DFT results

hexagonal SrPd<sub>5</sub> (P6/mmm, No. 191)
functional: WC
density of states within about 0.2 eV of the Fermi level: 0.895 states/eV per atom